Computed values

Crystal, Space group, Method, Remark, Result
Ba2MgZn4Al3, P-4m2, r2SCAN, -, volume of the conventional unit cell (Z = 1) 232.7 Å³
monoclinic Li2ZnSnSTe3, "Cm, monoclinic", HISS, -, volume of the unit cell (16 atoms) 447.6 Å³
NaFe2O3, C2/m, r²SCAN+U, -, unit cell volume 254.4 Å³; number of formula units Z 4
rhombohedral ordered Mg0.5Zn0.5Si0.5Ge0.5O3, "R3, rhombohedral", PBE, -, "unit cell volume (hexagonal axes, 30 atoms) 290.3 Å³"
orthorhombic ZnBeF4 (zinc tetrafluoroberyllate), "Cmcm, orthorhombic", r2SCAN, -, conventional cell volume (Z = 4) 261.8 Å³
SmZn2Ge2, I4/mmm, r2SCAN, -, conventional cell volume (Z = 2) 189.6 Å³
EuOs4Pb12, Im-3, PBE+U, -, unit cell volume (Z = 2) 985.3 Å³
monoclinic GaAlSe3, "Cc, monoclinic", LDA, -, cell volume V 473.1 Å³; number of atoms in the cell 20
rhombohedral ZrTiGe, "R3m, rhombohedral", LDA, -, volume of the conventional unit cell (hexagonal axes) 172.7 Å³; number of formula units Z 3
monoclinic ordered SrMgSi0.75Ge0.25, "Pm, monoclinic", HSE06, -, unit-cell volume (12 atoms) 305.2 Å³; volume per atom 25.43 Å³
Ti4C2SnPb, P2/m, PBEsol, -, cell volume V 120.3 Å³; number of formula units Z 1
LaNiSb, P63/mmc, r2SCAN, -, volume of the unit cell (6 atoms) 143.0 Å³; volume per atom 23.83 Å³
GaVC2, P63mc, RPBE, -, unit-cell volume (Z = 2) 99.42 Å³
orthorhombic Ti4PdZnGa10, "Immm, orthorhombic", r2SCAN, -, volume of the conventional unit cell 481.9 Å³; number of formula units Z 2
ZrReSi, P4/nmm, r2SCAN, -, cell volume V (Z = 2) 101.3 Å³
rhombohedral ZrSi4C5, "R3m, rhombohedral", PBEsol, -, volume of the conventional unit cell (hexagonal axes) 343.2 Å³; number of atoms in the cell 30
rhombohedral ordered ZnS0.4Se0.4Te0.2, "R3m, rhombohedral", Stillinger-Weber (force field), -, "unit-cell volume (hexagonal axes, 30 atoms) 690.1 Å³; volume per atom 23.00 Å³"
cubic HfIrSn, "F-43m, cubic", PBEsol, -, unit-cell volume 250.0 Å³; number of formula units Z 4
tetragonal Sc5RuAu4, "P4/mmm, tetragonal", r2SCAN, -, conventional cell volume 187.6 Å³; number of formula units Z 1
orthorhombic Ba2BiInS5, "Cmc2_1, orthorhombic", BLYP, -, conventional cell volume (Z = 4) 1083 Å³
hexagonal delafossite copper scandium oxide, -, PBE, -, cell volume V 104.9 Å³; number of atoms in the cell 8; volume per atom 13.11 Å³
Sc2MgIn2, P4/mbm, r2SCAN, -, volume of the conventional unit cell (Z = 2) 234.8 Å³; volume per atom 23.48 Å³
trigonal ThCu2P2, "P-3m1, trigonal", r2SCAN, -, cell volume (Z = 1) 90.30 Å³
Ba3Ta2Se9, P21/c, B3LYP, it relaxed far from the starting structure, conventional cell volume (56 atoms) 1879 Å³
Ti10Sn2C9, P-3m1, r2SCAN, -, volume of the unit cell 244.9 Å³; number of formula units Z 1
hexagonal Zr6PtBiSb, "P-6, hexagonal", r2SCAN, -, conventional cell volume 201.7 Å³; number of formula units Z 1
tetragonal ZrS2 (zirconium disulfide), "I-42d, tetragonal", PBEsol, -, volume of the conventional unit cell (Z = 4) 349.6 Å³; volume per atom 29.13 Å³
AuSnSb2, Cmmm, r2SCAN, -, volume of the conventional unit cell (Z = 2) 206.3 Å³
hexagonal Co3Si, "P6_3/mmc, hexagonal", r2SCAN, -, cell volume 84.72 Å³; number of atoms in the cell 8
trigonal TiV3Sn2Ge2, "P3m1, trigonal", LDA, -, unit cell volume 134.4 Å³; number of atoms in the cell 8
La2FeAlO6, P4/mmm, PBEsol, -, unit cell volume 108.7 Å³; number of formula units Z 1
hexagonal ZrNbC, "P-62m, hexagonal", PET-OMat-S (machine-learned potential), -, unit-cell volume (Z = 3) 129.5 Å³